## tetragonal Si2GeC (space group P-4m2)
PET-MAD-S 1.6 (machine-learned potential) results
unit cell volume: 59.80 Å³
number of formula units Z: 1
volume per atom: 14.95 Å³

## AlVO4 (space group P-1)
r2SCAN+U results
unit cell volume: 424.8 Å³
number of atoms in the cell: 36
volume per atom: 11.80 Å³

## cubic KPdF3 (space group Pm-3m)
r2SCAN results
unit cell volume: 76.12 Å³
number of atoms in the cell: 5

## monoclinic Ba2Fe3CuGa10 (space group Cm)
HSE06 results
remark: doubtful
unit cell volume: 630.1 Å³
number of atoms in the cell: 32